Calculated properties

compound; symmetry; system; theory; result
Rh2SbTe6; R-3; NM calculation; r2SCAN+rVV10; "D_calc 7.69 g/cm^3; cohesive energy of the solid 3.62 eV per atom; density of states at the Fermi energy 0.28 per eV per atom"
Ag6Al; R-3; -; r²SCAN; "CIE L* 93; redness (a*) -2; b* 21; CIELAB chroma C* 21"
Ag2GaSnS4; I-4; -; r²SCAN; density of states at the Fermi level with spin-orbit coupling 0.24 per eV per atom
KLiSeF6; P312; -; r²SCAN; "energy above the hull (EAH) 90 meV per atom; cohesive energy of the solid 3.50 eV per atom; D_calc 2.87 g/cm^3"